First-principles data

Mo3N [R-3c] by GGA-PBEsol → cell volume (hexagonal axes, Z = 6) 309.7 Å³
InSb [Immm] by PET-OMat-S (machine-learned potential) → unit cell volume (4 atoms) 112.8 Å³, volume per atom 28.20 Å³
La5NiI5 [C2/m] by HSE → unit cell volume 1553 Å³, number of atoms in the cell 44, volume per atom 35.29 Å³
Nd2Ir2O7 [Fd-3m] by r²SCAN → cell volume 1123 Å³, number of formula units Z 8
HfZr2Nb6Mo3 [Cmmm] by MACE-MPA-0 (machine-learned potential) → conventional cell volume 443.6 Å³, number of atoms in the cell 24
HfAlCN [P3m1] by GGA-PBEsol → unit cell volume (8 atoms) 87.43 Å³, volume per atom 10.93 Å³
ordered Ge0.8Sn0.1Si0.1 [Cm] by GGA-PBE → volume of the conventional unit cell (20 atoms) 496.3 Å³
Ag5Y [P4/mmm] by MACE-MPA-0 (machine-learned potential) → unit-cell volume (6 atoms) 120.8 Å³
EuF2 [Fm-3m] by vdW-DF2 → cell volume 210.6 Å³, number of atoms in the cell 12
LaSiGeNbO8 [I-4m2] by BLYP → unit cell volume 314.6 Å³, number of atoms in the cell 24, volume per atom 13.11 Å³
Cs2LiBiBr6 [Fm-3m] by SCAN → volume of the unit cell (40 atoms) 1389 Å³
cubic HfO2 [Fm-3m] by r2SCAN+rVV10 → unit cell volume 128.5 Å³, number of formula units Z 4
BaFI [P-6m2] by r2SCAN-L → cell volume (3 atoms) 89.79 Å³, volume per atom 29.93 Å³
Fe3PtPdNi7 [Pmmm] by GGA-PBEsol → unit cell volume (12 atoms) 137.6 Å³, volume per atom 11.46 Å³
MgNiPd2O6 [Cmmm] by r2SCAN+U → unit cell volume (Z = 2) 207.6 Å³
TlCuTiSe3 [P2_1/m] by PET-OMAD-S (machine-learned potential) → unit cell volume (12 atoms) 263.2 Å³, volume per atom 21.93 Å³
ThZnAsN [Pmmn] by r²SCAN → unit cell volume (8 atoms) 171.9 Å³
In2Se [Pnnm] by r²SCAN → unit cell volume 684.0 Å³, number of atoms in the cell 24
Mn(HPO4)(OH) [Cc] by r2SCAN+U+rVV10 → volume of the unit cell (Z = 4) 344.2 Å³
ordered Ge0.25Si0.75 [Cmcm] by GFN1-xTB (tight binding) → volume of the conventional unit cell 361.2 Å³, number of atoms in the cell 16
WSSe [P-6m2] by PET-OMAD-S+D3(BJ) (machine-learned potential) → conventional cell volume 105.8 Å³, number of formula units Z 2
LaScRh2Ga2 [P-3m1] by r²SCAN → unit cell volume (Z = 1) 118.3 Å³, volume per atom 19.71 Å³
MgTi2CrPd2 [P4/mmm] by r²SCAN → volume of the unit cell 91.56 Å³, number of formula units Z 1
C12H28Cl2CuN4O10 [P-1] by r2SCAN+rVV10 → unit-cell volume (Z = 1) 460.0 Å³